Measurements on AlAsO4 (trigonal, P3121) find a bulk modulus of 36 GPa.
Task: estimate the r²SCAN result for AlAsO4 in P21/c.
Answer: K$_0$ 114 GPa

When GdFeO3 (Pnma) is measured, the bulk modulus is 182 GPa (GdFeO3-type perovskite, isothermal, from high-pressure compression).
Task: estimate the optB86b-vdW result for gadolinium ferrite in Pnma, #62.
Answer: K$_0$ 176 GPa

Task: estimate the r²SCAN result for Pd4ZnAl3 in R-3m.
Answer: K$_0$ 167 GPa

Task: estimate the r2SCAN+rVV10 result for Pb$_3$TiO$_8$ in #13.
Answer: K$_0$ 148 GPa

Task: estimate the r²SCAN result for Ta$_5$W$_4$Ru in #123.
Answer: K$_0$ 263 GPa

Q: What does r²SCAN give for Sc2CrB6 in Pbam?
A: The K$_0$ is 209 GPa.

Task: estimate the PET-MAD-S 1.6 (machine-learned potential) result for Sr$_5$SeS$_3$Te in #8.
Answer: K$_0$ 46 GPa

Q: What does MACE-MPA-0 (machine-learned potential) give for Ni2PtF8 in C2/m (remark: not the ground state)?
A: The K$_0$ is 70 GPa.

Task: estimate the r²SCAN result for Y$_2$Ag$_3$BiS$_6$ in #12.
Answer: K$_0$ 68 GPa

Q: What does PET-OMat-S (machine-learned potential) give for InGaAlN$_3$ in #186?
A: The K$_0$ is 153 GPa.

Task: estimate the r2SCAN+U result for FeZr$_2$(PO$_4$)$_3$ in #167.
Answer: K$_0$ 107 GPa

Q: What does GGA-PBEsol give for Ti2SbS in R3m?
A: The K$_0$ is 124 GPa.